We ran r2SCAN on RbK(BrO3)2 in R3m and found that its formation energy from the elements is -0.67 eV atom⁻¹.